Crystal; Symmetry; System; Method; Remark; Result
scheelite-type CaMoO4; #88; -; PBEsol; doubtful; hole effective mass (harmonic mean over directions) 2.088 m_0
CoCuAg2; #225; -; PBEsol; -; "density of states within about 0.2 eV of the Fermi energy 1.534 states/eV per atom; mean carrier speed at the Fermi energy 1.750 10⁵ m/s; spin polarisation near the Fermi level -79.91 %; max. atomic spin moment m_s 1.608 μB; direction-averaged Drude plasma frequency 6.145 eV; (ρλ)_avg over directions 7.237 10⁻¹⁶ Ω m²"
Ni2In-type MnPtGa; -; double counting: fixed, kelvin: 600; PBEsol+DMFT at 600 K with a fixed double counting; -; "magnetic-ion PDOS normalized to the total DOS at the poorer DMFT gap edge (0 when the gap is absent or determined by a wide band) 0.0 %; mean persistent Mn moment (DMFT) 3.7 μB"
TiVO4; #29; -; r²SCAN; -; average volume per atom 9 A^3/atom